Computed values

With r2SCAN, we obtain for rhombohedral Sc₃Mo₄ in R-3m a unit cell volume (hexagonal axes, Z = 3) of 383.5 Å³. With PBE, we obtain for monoclinic Zn₄CdS₃Se₂ in Cm a cell volume (20 atoms) of 451.0 Å³. Calculations on TaV4Mo in F-43m with PET-OMAD-S (machine-learned potential) yield a volume of the unit cell (24 atoms) of 340.3 Å³. With PBE, we obtain for orthorhombic Cs₅BaAs₂I in Cccm a unit cell volume (36 atoms) of 1959 Å³ and a volume per atom of 54.43 Å³. With SCAN, we obtain for δ′-LiAl₃ in Pm-3m a unit-cell volume (4 atoms) of 63.93 Å³. With SevenNet-l3i5 (machine-learned potential), we obtain for tetragonal HgZnGe₂Bi₄ in I-4 a unit cell volume (16 atoms) of 563.4 Å³ and a volume per atom of 35.21 Å³. With SevenNet-l3i5 (machine-learned potential), we obtain for tetragonal Ti₂Cu₃ in I4/mmm a conventional cell volume of 139.5 Å³, a number of atoms in the cell of 10 and a volume per atom of 13.95 Å³. Calculations on BaRh2 in Fd-3m with MACE-MPA-0 (machine-learned potential) yield a conventional cell volume (24 atoms) of 499.9 Å³. With GFN1-xTB (tight binding), we obtain for rhombohedral ZrSi₄C₅ in R3m a unit cell volume (hexagonal axes, 30 atoms) of 371.4 Å³. Calculations on monoclinic Mg₂Co₂Ga₃ in C2/m with PBEsol yield a unit cell volume of 210.8 Å³ and a number of formula units Z of 2. Calculations on tetragonal Ga₂BiSb in P-4m2 with PET-MAD-S 1.6 (machine-learned potential) yield a unit cell volume of 122.1 Å³ and a number of atoms in the cell of 4. With PBEsol, we obtain for trigonal Hf₄NbTa₅Si₆ in P3 a volume of the unit cell of 267.0 Å³ and a number of atoms in the cell of 16.